Simulation summary

- Hf2Ir in I4/mcm: GAM lowest Γ-point phonon frequency excluding acoustic modes (imaginary reported as negative) 76.41 cm^-1
- Ta4Mo3 in R-3m, (0001) face, 19.6 Å slab: HSE03 work function φ 3.71 eV
- VRh in P2/m, (001) surface, 13.0 Å film: PBEsol work function φ 4.86 eV
- Sr2Ge3O8 in C2/m, Sb on Ge's site, site 4h at 0 0.26 0.5: r²SCAN with HSE06 band edges number of unpaired electrons per defect of charge +1 0.00, number of unpaired electrons per defect of charge 0 1, number of unpaired electrons per defect of charge -1 0.00
- Mg5PdIn2Ga2 in P4/mbm: r2SCAN Pd 4d projected DOS at the Fermi level (states/eV per Pd atom) 0.11, In 5s projected DOS at the Fermi level (states/eV per In atom) 0.10, In 5p projected DOS at the Fermi level (states/eV per In atom) 0.44, Ga 4s projected DOS at the Fermi level (states/eV per Ga atom) 0.094, Ga 4p projected DOS at the Fermi level (states/eV per Ga atom) 0.48
- La4Ir2Sn in Cmcm: r2SCAN mean imaginary part of the interband dielectric function from 800 to 2500 nm 27
- BaMnO(BO3) in Pnma, (101) surface, ending in O (out of BaO3) over B, Ba, BaO2 (out of BaO3) and O, from the bulk band edges: r²SCAN+U surface electron affinity 2.24 eV
- Li6NiCo(CO3)2(PO4)2 in Pm: r²SCAN+U average spin moment per Ni atom including induced moments 2 μB, average spin moment per Co atom including induced moments 3 μB
- CrMn2Ni in P4/mmm, +0.75% uniaxial strain parallel to [100]: PBEsol+DMFT calculated Eg 0.00 eV
- Ir6Sn5B2 in P-62m: r2SCAN second-order elastic constant C11 313 GPa, second-order elastic constant C12 130 GPa, second-order elastic constant C13 108 GPa, second-order elastic constant C33 430 GPa, second-order elastic constant C44 38.0 GPa
- BaPu2Se4 in Cmcm: r²SCAN+rVV10 energy above hull (E_hull) 21 meV atom⁻¹, cohesive energy per atom 4.97 eV/atom, mass density 7.36 g/cm3, ΔEf with SOC -2.028 eV/atom
- ScGaO3 in P63/mmc, in the unit cell of ScInO3: r2SCAN harmonic average of the effective mass of holes over crystal directions 0.627 m_e
- GdLa3O in Cmmm, substitutional scandium on the gadolinium site, 1 in every 6 substituted: PBEsol density of states within about 0.4 eV of the Fermi energy 1.184 states/eV per atom, near-EF spin polarization -3.81 %, total spin moment per cell 7.253 μB, highest spin magnetic moment among all atomic sites 7.398 μB
- Ca4Nb2O9 in P21/c: r²SCAN shifted to the HSE06 gap photon energy hν at the 1 per micron onset of direct absorption 5.05 eV, calculated onset energy in excess of the band gap Eg 0.10 eV, photon energy hν at the 10 per micron onset of direct absorption 5.24 eV, α at 589 nm (direct transitions only) 0.00 per μm, limiting efficiency of a 0.5-micrometre-thick solar cell based on the direct absorption spectrum 0.0 %
- ordered PtTe0.5Se0.5 in R3m: r²SCAN+rVV10 Pt 5d projected DOS at the Fermi level (states/eV per Pt atom) 0.28, Te 5s projected DOS at the Fermi level (states/eV per Te atom) 0.017, Te 5p projected DOS at the Fermi level (states/eV per Te atom) 0.58, Se 4p projected DOS at the Fermi level (states/eV per Se atom) 0.59
- AgCuCdSiS4 in I-4, interstitial H, in the growth that favours it most: r²SCAN with HSE06 band edges formation energy (EF = Eg/2) 1.65 eV